tetragonal Ta2Nb (space group I4/mmm) / DFT (r2SCAN) / unit cell volume: 108.2 Å³ / number of atoms in the cell: 6 / volume per atom: 18.03 Å³
monoclinic Sn3SeS2 (space group C2/c) / r²SCAN+rVV10 / cell volume V (Z = 4): 600.0 Å³
GaMo3N5 (space group P31m) / DFT (r2SCAN) / volume of the unit cell: 291.9 Å³ / number of atoms in the cell: 27
orthorhombic ordered Sr2Sb0.5As0.5 (space group Cmcm) / PET-OMAD-S (machine-learned potential) / unit-cell volume (24 atoms): 815.3 Å³ / volume per atom: 33.97 Å³
alpha-quartz GeO2 (space group P3121) / SevenNet-l3i5+D3(BJ) (machine-learned potential) / conventional cell volume (9 atoms): 123.9 Å³ / volume per atom: 13.76 Å³
hexagonal HfFe6Si6 (space group P6/mmm) / DFT (r2SCAN) / unit cell volume: 162.5 Å³ / number of atoms in the cell: 13 / volume per atom: 12.50 Å³
trigonal SnSc4Te7 (space group P-3m1) / vdW-DF2 / volume of the conventional unit cell: 409.0 Å³ / number of formula units Z: 1 / volume per atom: 34.08 Å³
Ga5P3Sb2 (space group I-4m2) / PET-OMAD-S (machine-learned potential) / unit cell volume: 463.5 Å³ / number of atoms in the cell: 20 / volume per atom: 23.18 Å³
orthorhombic Ca3SiH2 (space group Cmcm) / hybrid DFT (HSE06) / unit cell volume: 488.6 Å³ / number of atoms in the cell: 24
orthorhombic Hf2O3S (space group Pcca) / DFT (r2SCAN) / unit cell volume (Z = 4): 292.8 Å³ / volume per atom: 12.20 Å³
Ba5Sb2O2 (space group Ima2) / DFT (r2SCAN) / conventional cell volume (Z = 4): 1269 Å³
monoclinic NbV3O8 (space group Cm) / r²SCAN+U / unit cell volume (24 atoms): 292.3 Å³ / volume per atom: 12.18 Å³
orthorhombic CaY2Se4 (space group Imma) / hybrid DFT (HSE06) / unit cell volume (Z = 4): 794.1 Å³ / volume per atom: 28.36 Å³
Sc2AlN3 (space group P-3m1) / DFT (r2SCAN) / unit cell volume: 62.34 Å³ / number of atoms in the cell: 6
rhombohedral LaScO3 (space group R-3) / optPBE-vdW / volume of the conventional unit cell (hexagonal axes, 30 atoms): 440.2 Å³
orthorhombic NaF2 (space group Immm) / DFT (r2SCAN) / volume of the unit cell (6 atoms): 75.54 Å³